Simulation summary

Formula & Space group & System & Method & Remark & Result \\
\hline
rhombohedral BaPtZnIn & R3m & - & HSE06 hybrid DFT & - & average DOS within approximately ±0.2 eV of the Fermi level 0.399 states/eV per atom; average Fermi velocity 5.626 10⁵ m/s \\
La2Cu2GeSi & P-6m2 & - & r2SCAN meta-GGA & - & principal component of the electric field gradient at the lanthanum site -3.58 ×10²¹ V/m²; ηQ(La) 0.00; La NQCC (absolute value) 17.8 MHz; frequency of the uppermost La NQR line 3.82 MHz; principal component of the electric field gradient at the germanium site -2.16 ×10²¹ V/m²; ηQ(Ge) 0.00 \\
cubic ordered Hg0.125Cd0.875Te & F-43m & - & r2SCAN meta-GGA & - & NLO coefficient d_powder 86.0 pm/V; largest nonlinear optical coefficient d with fundamental and second harmonic polarised in the same direction 118 pm/V; n 2.849; Miller's ratio 0.238 pm/V \\
rhombohedral Y2InAs & R-3m & - & r²SCAN+rVV10 & - & principal component of the electric field gradient at the arsenic site 1.60 ×10²¹ V/m²; ηQ(As) 0.00; As NQCC (absolute value) 12.0 MHz; frequency of the uppermost As NQR line 6.01 MHz \\
rhombohedral Ca2BiSbO6 & R3 & electrons in the conduction band & HSE06+SOC & - & Seebeck coefficient at 300 K and a carrier concentration of 1e+18 cm⁻³ -566 uV/K; Seebeck coefficient at 300 K and a carrier concentration of 1e+19 cm⁻³ -369 uV/K; Seebeck coefficient at 300 K and a carrier concentration of 1e+20 cm⁻³ -184 uV/K; Seebeck coefficient at 300 K and a carrier concentration of 1e+21 cm⁻³ -63 uV/K \\
ullmannite-type IrBiS & - & -1.2% [001] uniaxial strain & r²SCAN+D3(BJ)+SOC & - & volume per atom 19.3 A^3/atom \\
orthorhombic Sr3Mg4In4 & Immm & - & r2SCAN meta-GGA & - & worst-axis ρ0λ 31.6 ×10⁻¹⁶ Ω m² \\
monoclinic Ga2O3 & - & Li_Ga–Li_Ga complex & r2SCAN meta-GGA & the host may rearrange around Li_Ga–Li_Ga(+1) & binding energy of the complex (Li_Ga[0] + Li_Ga[1+] ⇌ (Li_Ga–Li_Ga)[1+], positive if bound) 1.22 eV \\
half-Heusler VCoGe & - & - & r2SCAN meta-GGA & - & one-dimensional rms displacement of V atoms at 0 K 0.038 Å; one-dimensional rms displacement of Co atoms at 0 K 0.036 Å; one-dimensional rms displacement of Ge atoms at 0 K 0.036 Å \\
ZnMn2GeO6 & R3 & - & r²SCAN+U and HSE06 & - & strongest IR peak position 496 cm^-1; highest infrared intensity among the vibrational modes 3827 km/mol; infrared intensity sum 7583 km/mol; largest ωLO among the polar modes 676 cm^-1 \\
tetragonal CaLaAlO4 & I4mm & - & the RPA on the bulk modulus (on r²SCAN's orbitals) & - & bulk modulus K calculated within the RPA 182 GPa \\
NbRh/CdZnTe2(110) & - & - & r²SCAN with HSE06 band edges & this method failed its lab check & Schottky barrier Φn 0.72 eV; Schottky barrier Φp 0.75 eV \\